{"compound": "Mg2Au4ZnAl", "space_group": "R-3m", "method": "r²SCAN", "remark": "metallic, and in good metals electrons carry most of the heat", "B/G ratio": 4.38, "speed of longitudinal sound waves [km/s]": 3.55, "speed of sound (transverse waves) [km/s]": 1.48, "average speed of sound [km/s]": 1.68, "θ_D [K]": 196, "lower limit of lattice thermal conductivity [W/(m K)]": 0.56}